{"compound": "Mg2PdF6", "space_group": "P-31m", "method": "r²SCAN", "incompressibility [GPa]": 97}
{"compound": "Hf6IrAs2", "space_group": "P-62m", "method": "r²SCAN", "incompressibility [GPa]": 149}